First-principles data

crystal & space group & theory & result \\
\hline
C12H38CuN16O12 & P-1 & r²SCAN+rVV10 & unit-cell volume 648.6 Å³; number of formula units Z 1 \\
Zn3BeSeTeS2 & Pmm2 & HSE06 hybrid DFT & unit cell volume 169.3 Å³; number of atoms in the cell 8 \\
Cu3Au-type Ir3Ti & - & DFT (PBEsol) & unit-cell volume 56.37 Å³; number of atoms in the cell 4; volume per atom 14.09 Å³ \\
TaTi7C4 & R3m & r²SCAN+SOC & volume of the conventional unit cell (hexagonal axes) 482.7 Å³; number of formula units Z 3; volume per atom 13.41 Å³ \\